Computed values

Q: What does r²SCAN+rVV10 give for CuO2F (C2221)?
A: The main component V_zz of the EFG tensor at Cu is -9.02 ×10²¹ V/m², the EFG asymmetry parameter η at the Cu site is 0.19, the Cu NQCC (absolute value) is 48.0 MHz, the highest pure quadrupole resonance frequency of copper is 24.1 MHz, the main component V_zz of the EFG tensor at O is 20.6 ×10²¹ V/m² and the EFG asymmetry parameter η at the O site is 0.60.

Q: What does r²SCAN+rVV10 give for ordered Cs1.5Rb0.5MgCl4 (P-3m1)?
A: The main component V_zz of the EFG tensor at Rb is -4.59 ×10²¹ V/m², the EFG asymmetry parameter η at the Rb site is 0.00, the Rb NQCC (absolute value) is 14.8 MHz, the highest pure quadrupole resonance frequency of rubidium is 7.42 MHz, the main component V_zz of the EFG tensor at Mg is -1.16 ×10²¹ V/m² and the EFG asymmetry parameter η at the Mg site is 0.00.

Q: What does r²SCAN+rVV10 give for MnEuSrSe3 (Cmcm)?
A: The main component V_zz of the EFG tensor at Sr is -3.50 ×10²¹ V/m², the EFG asymmetry parameter η at the Sr site is 0.15, the Sr NQCC (absolute value) is 25.8 MHz, the highest pure quadrupole resonance frequency of strontium is 4.29 MHz, the main component V_zz of the EFG tensor at Eu is 5.53 ×10²¹ V/m² and the EFG asymmetry parameter η at the Eu site is 0.35.

Task: estimate the r²SCAN+rVV10 result for C12H14N2O10U (P-1).
Answer: main component V_zz of the EFG tensor at U 98.1 ×10²¹ V/m² and EFG asymmetry parameter η at the U site 0.04

Q: What does DFT-r2SCAN give for BaAu2ZnSn (I-4m2)?
A: The main component V_zz of the EFG tensor at Ba is 4.60 ×10²¹ V/m², the EFG asymmetry parameter η at the Ba site is 0.00, the Ba NQCC (absolute value) is 26.2 MHz, the highest pure quadrupole resonance frequency of barium is 13.1 MHz, the main component V_zz of the EFG tensor at Zn is 3.11 ×10²¹ V/m² and the EFG asymmetry parameter η at the Zn site is 0.00.

Q: What does DFT-r2SCAN give for Fe2Zr5 (C2/c)?
A: The main component V_zz of the EFG tensor at Fe is 5.57 ×10²¹ V/m² and the EFG asymmetry parameter η at the Fe site is 0.79.

Q: What does r²SCAN+rVV10 give for CsPBr3 (P-1)?
A: The main component V_zz of the EFG tensor at Cs is 6.91 ×10²¹ V/m², the EFG asymmetry parameter η at the Cs site is 0.07, the Cs NQCC (absolute value) is 0.573 MHz, the highest pure quadrupole resonance frequency of cesium is 0.123 MHz, the main component V_zz of the EFG tensor at P is -12.1 ×10²¹ V/m² and the EFG asymmetry parameter η at the P site is 0.46.

Q: What does DFT-r2SCAN give for CoMnZrHf (P4mm)?
A: The main component V_zz of the EFG tensor at Hf is 7.05 ×10²¹ V/m², the EFG asymmetry parameter η at the Hf site is 0.00, the Hf NQCC (absolute value) is 575 MHz, the highest pure quadrupole resonance frequency of hafnium is 123 MHz, the main component V_zz of the EFG tensor at Zr is -2.61 ×10²¹ V/m² and the EFG asymmetry parameter η at the Zr site is 0.00.

Q: What does r²SCAN+rVV10 give for BiAcTl2S4 (P2/m)?
A: The main component V_zz of the EFG tensor at Bi is -3.03 ×10²¹ V/m², the EFG asymmetry parameter η at the Bi site is 0.83, the Bi NQCC (absolute value) is 30.9 MHz, the highest pure quadrupole resonance frequency of bismuth is 4.86 MHz, the main component V_zz of the EFG tensor at Ac is 14.9 ×10²¹ V/m² and the EFG asymmetry parameter η at the Ac site is 0.43.

Task: estimate the r²SCAN+rVV10 result for BiLa4AsSe2 (P2/m).
Answer: main component V_zz of the EFG tensor at Bi 3.41 ×10²¹ V/m², EFG asymmetry parameter η at the Bi site 0.51, Bi NQCC (absolute value) 34.8 MHz, highest pure quadrupole resonance frequency of bismuth 5.68 MHz, main component V_zz of the EFG tensor at As 1.08 ×10²¹ V/m² and EFG asymmetry parameter η at the As site 0.02

Task: estimate the DFT-r2SCAN result for Tl2K3O4 (C2/c).
Answer: main component V_zz of the EFG tensor at Tl -21.8 ×10²¹ V/m² and EFG asymmetry parameter η at the Tl site 0.68

Task: estimate the DFT-r2SCAN result for LiMgTl (P63/mmc).
Answer: main component V_zz of the EFG tensor at Li 0.03 ×10²¹ V/m², main component V_zz of the EFG tensor at Mg -0.40 ×10²¹ V/m², EFG asymmetry parameter η at the Mg site 0.00, Mg NQCC (absolute value) 1.92 MHz, highest pure quadrupole resonance frequency of magnesium 0.577 MHz and main component V_zz of the EFG tensor at Tl 19.8 ×10²¹ V/m²